Crystal  Space group  Theory  Daylight through a 10 nm film [%]  Width of hyperbolic range [eV]  Mean interband ε2 from 800 to 2500 nm
Ba3YSb2O9  P-3m1  DFT-r2SCAN  88  0.85  0.00
trigonal Al2Pt2MgSr  P-3m1, trigonal  DFT-r2SCAN  39  0.63  19
tetragonal MnTlSeF2  P4/mmm, tetragonal  DFT-r2SCAN  52  1.38  0.58
Ca4YS5  I4/mmm  DFT-r2SCAN  94  0.46  4.1